DFT results

According to r²SCAN, La3Al2Si2 (#12) has a density of states at the Fermi level of 0.51 per eV per atom.

At the r²SCAN+U level, CaV5O7 (#11) shows a formation energy relative to the convex hull of 17 meV/atom and a density ρ of 4.99 g/cm3.

At the r²SCAN level, ScSnTaO6 (#102) shows a no of 2.087 and a nc of 2.209.

At the r²SCAN+rVV10 level, CsTlPbBi2 (#119) shows a Cs 5p orbital occupancy per atom of 6.0, a mean energy of the filled cesium 5p states measured from the Fermi level of -9.77 eV, a Tl 6s orbital occupancy per atom of 1.7, a mean energy of the filled thallium 6s states measured from the Fermi level of -5.92 eV, a Tl 6p orbital occupancy per atom of 1.6 and a Pb 6s orbital occupancy per atom of 1.8.

According to r²SCAN+D3(BJ)-ATM+SOC, the (10-10) surface of KSrSb (P63/mmc) (10.0 Å film) (remark: doubtful: so small a gap may close between the k-points) has a computed band gap Eg of 0.1 eV.

According to r²SCAN, MoPt4 (#87) has an incompressibility of 286 GPa.

According to HSE, BaFe4Ti2O11 (#15) has a computed band gap Eg of 3.0 eV.

At the HSE level, Ti2Pd2InBi (#122) shows a computed band gap Eg of 0.7 eV.

At the HSE06+SOC level, ordered Mg0.25Cd0.75Te (#121) shows an undoped electrical conductivity over relaxation time along the a axis at 900 K of 9.4e-05 ×10¹⁸ per Ω m s and a c-axis electrical conductivity per relaxation time σ/τ of the undoped material at 900 K of 9.2e-05 ×10¹⁸ per Ω m s.

At the r²SCAN level, a self-trapped hole (STH) in Lu3B5O12 (#53) shows an energy gain of the trapped state over the delocalized state of 0.96 eV, a height of the level above the top of the valence band of 2.21 eV, a distortion energy E_dist of 1.25 eV and an activation energy for hopping of 0.35 eV.

At the HSE level, CoMoO3(SeO3)·H2O (#2) shows an electronic contribution to the dielectric constant of 3.74, a refractive index n of 1.93, a refractive index anisotropy (Δn) of 0.146, an optical reflectivity at photon energies below Eg of 0.101 and an electronic contribution to the polarizability of 15.5 Å³ per formula unit.

According to r²SCAN, PrOs4B4 (#86) has a C_abs/V of a small sphere in water (400–700 nm) of 8.7 μm²/μm³ and a C_abs/V of a small sphere in water (700–1350 nm) of 3.4 μm²/μm³.

At the PET-OMat-S (machine-learned potential) level, SnSi4Ge4C (#8) (+1.5% equibiaxial strain in (100)) shows a cell volume per atom of 21 Å³ per atom.

At the r²SCAN level, a v_{V} (q = 0) center in AlVO4 (aluminium vanadate) (#30) (24-site supercell) shows a net spin magnetization integrated over the cell of 5 μ_B and a maximum atom-resolved spin moment of 0.821 μ_B.

According to HSE06+SOC, Ta3SBr7 (Cm) has a largest principal value of the undoped σ/τ tensor at 900 K of 0.00077 ×10¹⁸ per Ω m s, a second-largest eigenvalue of the σ/τ tensor at zero doping and 900 K of 0.00047 ×10¹⁸ per Ω m s and a lowest principal conductivity over scattering time at 900 K without doping of 0.00029 ×10¹⁸ per Ω m s.

According to r²SCAN with HSE06 band edges, an Al_{Ge} center in Bi2Ge3O9 (#176) (remark: further charges may be stable) has an E(0/−) - E_VBM of 0.95 eV and an E_CBM - E(0/−) of 3.58 eV.